CaAg4Sb2 (space group R-3m, No. 166)
functional: DFT-r2SCAN
second-order elastic constant C11: 115 GPa
second-order elastic constant C12: 54.4 GPa
second-order elastic constant C13: 33.0 GPa
second-order elastic constant C33: 79.2 GPa
second-order elastic constant C44: 10.5 GPa
second-order elastic constant C14: 14.4 GPa

K4P2S6·4H2O (space group P21/c, No. 14)
functional: DFT-r2SCAN
second-order elastic constant C46: 4.9 GPa

MnFeCl4 (space group C2/m)
functional: r2SCAN+U+rVV10
second-order elastic constant C44: 5.2 GPa
second-order elastic constant C55: 6.8 GPa
second-order elastic constant C66: 3.9 GPa
second-order elastic constant C15: 1.6 GPa
second-order elastic constant C25: -1.7 GPa
second-order elastic constant C35: 0.0 GPa

Ca3SnTe4 (space group Cmmm, No. 65)
functional: r2SCAN+rVV10
second-order elastic constant C11: 77.0 GPa
second-order elastic constant C12: 12.7 GPa
second-order elastic constant C13: 39.4 GPa
second-order elastic constant C22: 103 GPa
second-order elastic constant C23: 12.4 GPa
second-order elastic constant C33: 75.1 GPa

Ba2P2TeO9 (space group P-1)
functional: DFT-r2SCAN
second-order elastic constant C44: 33.0 GPa
second-order elastic constant C55: 30.5 GPa
second-order elastic constant C66: 15.7 GPa
second-order elastic constant C14: 6.3 GPa
second-order elastic constant C15: 0.4 GPa
second-order elastic constant C16: -0.4 GPa

TaW4 (space group I4/m)
functional: DFT-r2SCAN
second-order elastic constant C11: 482 GPa
second-order elastic constant C12: 211 GPa
second-order elastic constant C13: 193 GPa
second-order elastic constant C33: 505 GPa
second-order elastic constant C44: 126 GPa
second-order elastic constant C66: 144 GPa

Sr4InS5 (space group I4, No. 79)
functional: r2SCAN+rVV10
second-order elastic constant C11: 109 GPa
second-order elastic constant C12: 30.2 GPa
second-order elastic constant C13: 21.3 GPa
second-order elastic constant C33: 119 GPa
second-order elastic constant C44: 22.1 GPa
second-order elastic constant C66: 31.6 GPa

CrV2Te6 (space group C2/m, No. 12)
functional: r2SCAN+rVV10
second-order elastic constant C44: 19.9 GPa
second-order elastic constant C55: 16.6 GPa
second-order elastic constant C66: 16.4 GPa
second-order elastic constant C15: 5.0 GPa
second-order elastic constant C25: 3.5 GPa
second-order elastic constant C35: 8.5 GPa